{"formula": "Cu2ZnGeTe2S2", "sg": "C2", "xc": "r²SCAN+SOC", "remark": "The undoped crystal's own electrons and holes change the coefficient by 10 μV/K or more up to 10¹⁹ per cm³ at 600 K and up to 10²⁰ at 900 K, and the second set's often at heavier doping and lower temperature too. Those values, of which some even have their sign reversed, hang on the gap, and on giving electrons and holes the same relaxation time. r2SCAN usually makes a gap too narrow. HSE06 gives these bands a gap of 0.93 eV", "intrinsic conductivity per unit relaxation time (σ/τ) at T = 300 K [×10¹⁸ per Ω m s]": 0.0024, "intrinsic conductivity per unit relaxation time (σ/τ) at T = 600 K [×10¹⁸ per Ω m s]": 0.20, "intrinsic conductivity per unit relaxation time (σ/τ) at T = 900 K [×10¹⁸ per Ω m s]": 1.2}